Calculations on Sc3PdAl2 intermetallic in P4/mmm with r2SCAN yield a 11 component of the elastic stiffness tensor in Voigt notation of 126 GPa, a 12 component of the elastic stiffness tensor in Voigt notation of 79.2 GPa, a 13 component of the elastic stiffness tensor in Voigt notation of 75.6 GPa, a 33 component of the elastic stiffness tensor in Voigt notation of 115 GPa, a 44 component of the elastic stiffness tensor in Voigt notation of 66.2 GPa and a 66 component of the elastic stiffness tensor in Voigt notation of 78.0 GPa. Calculations on CdCr2VO6 (cadmium chromium vanadium oxide) in R3 (R3 order with 75% unlike pairs) with r2SCAN yield a V/N of 10.4 Å^3/atom.